r²SCAN+D3(BJ) predicts that ZrTe [P4/nmm] (biaxially strained by +1.2% in the (001) plane) has a strain along the (001) plane normal of -1.039 %.